First-principles data

compound, space group, case, theory, remark, result, lab value
hollandite-type KAlTi3O8, Cm, (100)-oriented surface, r²SCAN, -, surface energy 0.6 J/m², -
Na2OsO4, P-62m, -, HSE06 with spin–orbit coupling, "The electrons are so heavy that they may hop rather than move in bands, which the calculation assumes", undoped carriers of each sign (900 K) 2.4e+16 per cm³, -
B4PAsSb2, Pmm2, -, PET-MAD-S 1.6 (machine-learned potential), -, lowest optical phonon at the zone centre (negative if imaginary) 113.9 cm⁻¹, -
GaAl5PAs5, P3m1, -1.2% equibiaxial strain in (0001), r²SCAN, -, lattice constant a 3.932 Å; lattice constant c 19.75 Å; density 3.831 g/cm³; mean distance to the nearest neighbour 2.417 Å; shortest distance from P to its first shell of neighbours 2.381 Å; longest distance from P to its first shell of neighbours 2.395 Å, -
HfMoCN, P-6, -, MACE-MPA-0 (machine-learned potential), without LO-TO splitting, highest zone-center phonon frequency 515 cm⁻¹, -
Lu3Au3Sb4, I-43d, -, HSE, -, calculated least direct gap 1.20 eV, -
CsCaUCl6, P-31c, -, r2SCAN+U, -, net magnetic moment 0.3 μB per atom, -
Hf2TaTiV4Ge4, Amm2, -, GGA-PBEsol, -, energy of mixing from HfTiV2Ge2 and HfTaV2Ge2 in the Cmcm structure -8.411 meV/atom, -
Pt3AgSi6, R-3m, -, MACE-MPA-0 (machine-learned potential), -, elastic constant C44 7.50 GPa; Poisson's ratio (Hill average) 0.437; longitudinal speed of sound in a polycrystal 3.959 km/s; transverse speed of sound in a polycrystal 1.321 km/s; elastic Debye temperature 174.6 K, -
YMg4Pd5, P4/mmm, -, r²SCAN, -, absorption of a small sphere in water (400 to 700 nm) 31 μm²/μm³; absorption of a small sphere in water (700 to 1350 nm) 3.8 μm²/μm³, -
Mg8In2Ga, C2/m, -, r²SCAN, -, "electrons per atom (filled shells, Ga 4p) 3.5; band centre from the Fermi level (filled shells, Ga 4p) -2.55 eV", -
Pr3Si2O8Cl, C2/c, T = 600 K, r²SCAN, -, median free path (heat carriers) 4.0 nm; median speed (heat carriers) 2.6 km/s; median lifetime (heat carriers) 1.7 ps, -
Ca4YScSe6, C2/m, -, r²SCAN, -, lattice constant a 7.099 Å; lattice constant b 12.36 Å; lattice constant c 7.098 Å; density 4.348 g/cm³; mean distance to the nearest neighbour 2.855 Å; β of the conventional cell 109.7 °, -
Cd3SnSeTe3, R3m, -, MACE-MPA-0 (machine-learned potential), -, formation energy -0.4 eV per atom, -
CuInF6, R-3, -, r²SCAN, -, quadrupole coupling size (In) 17.0 MHz; highest NQR line (In) 2.83 MHz; field gradient Vzz (F) 15.6 ×10²¹ V/m²; field gradient's asymmetry (F) 0.35, -
InGa2Te3, C2/m, -, HSE, -, calculated band gap 1.6 eV, -
ordered Sc0.125Ga0.875N, Cm, Mg_Sc, r2SCAN with HSE06 band edges, further charges may be stable, unpaired electrons (charge 0) 1; unpaired electrons (charge -1) 0.00, -
Sc3RhGa2AlGe2, Amm2, -, r²SCAN, -, interband ε2 (3 eV) 18; interband ε2 (5 eV) 10, -
Sr3Ca3HfO8, C2/m, [001] axis strained uniaxially by -2%, HSE, -, calculated band gap 5.5 eV, -
Bi2MgTe4, R-3m, -, r2SCAN+rVV10, -, distance to the next valence band 0.43 eV, -
ordered NiGe0.5Si0.5, Pmn2_1, -, r²SCAN, -, plasma energy (a) 5.5 eV; plasma energy (b) 5.5 eV; plasma energy (c) 4.8 eV, -
Pm-3m LaZn(110) on P63/mmc Li3As(0001), -, -, r2SCAN+rVV10, this method failed a lab check: work of separation, work of separation 0.90 J/m², -
Cu2Sb, Fm-3m, no spin, r2SCAN+rVV10, -, density 7.70 g/cm³; cohesive energy 3.52 eV/atom; states at Fermi level 0.351 per eV per atom, "Cu2Sb (cuprostibite, P4/nmm): density = 8.42 g/cm³ (calculated from cell, natural mineral, X-ray)"
V5Se2S2, C2/m, -, GGA-PBEsol, -, volume 14 Å³ per atom, -
Sr2ZnSi, P2_1/m, -, r²SCAN, -, elastic constant (C44) 32.5 GPa; elastic constant (C55) 22.1 GPa; elastic constant (C66) 30.3 GPa; elastic constant (C15) -6.3 GPa; elastic constant (C25) -1.2 GPa; elastic constant (C35) 4.9 GPa, -
iridium trisilicide, P6_3mc, -, revPBE, -, net magnetic moment 0.0 μB per atom, -
LiCaCoH6, F-43m, +1% equibiaxial strain in (110), GGA-PBEsol, -, lowest optical phonon at the zone centre (negative if imaginary) 186.2 cm⁻¹; mean electronic relative permittivity 4.546; long-wavelength refractive index (mean over directions) 2.132, -
Li6Hf2Zr5TiNi8In6Pb2, Cm, -, HSE, -, largest atomic moment 0.77 μB; magnetisation 0.01 T, -
Ti4NbW3Cu4, P-1, -, MACE-MPA-0 (machine-learned potential), -, shear modulus (Hill average) 73.30 GPa; Young's modulus (Hill average) 193.2 GPa; highest zone-centre vibration of the computed cell 255.7 cm⁻¹; energy relative to the I4mm order 3.578 meV/atom; Poisson's ratio (Hill average) 0.318; longitudinal speed of sound in a polycrystal 5.236 km/s, -
Mg2GaPN4, Pmn2_1, -, GGA-PBEsol, -, mean electron effective mass 0.31 electron masses, -
ZnTi(BO3)2, P2_1/c, Li_Zn, r2SCAN with HSE06 band edges, further charges may be stable, transition level above valence band (0/-1) 1.00 eV; transition level below conduction band (0/-1) 3.38 eV, -
Ru2TiSi, Fm-3m, -, r2SCAN's bands fitted to HSE06's (with spin-orbit coupling), -, "band gap of the bands used, in HSE06 with spin-orbit coupling 0.71 eV", -